Calculated properties

DFT (r2SCAN) predicts that NbCo₅ (Cmmm) has a unit cell volume (Z = 2) of 140.4 Å³ and a volume per atom of 11.70 Å³.
DFT (PBEsol) gives AgAlSe2 (P-4m2) a unit-cell volume (4 atoms) of 96.33 Å³.
DFT (r2SCAN) gives CaRuB (P4/nmm) a volume of the conventional unit cell (Z = 2) of 128.3 Å³.
SevenNet-0 (machine-learned potential) gives WMoSi₄ (C2/m) a unit cell volume (12 atoms) of 164.1 Å³.
DFT (r2SCAN) gives Pd3AuSn2 (P-3m1) a cell volume V of 104.0 Å³ and a number of formula units Z of 1.
DFT (r2SCAN) predicts that BaCoZnAs2 (I-4m2) has a unit cell volume (Z = 2) of 222.2 Å³.
DFT (PBE) predicts that MgSnN₂ (R3m) has a conventional cell volume (hexagonal axes, Z = 3) of 173.8 Å³ and a volume per atom of 14.49 Å³.
hybrid DFT (HSE06) predicts that Li₂PO₂N (Cmc2₁) has a unit-cell volume of 228.5 Å³, a number of formula units Z of 4 and a volume per atom of 9.520 Å³.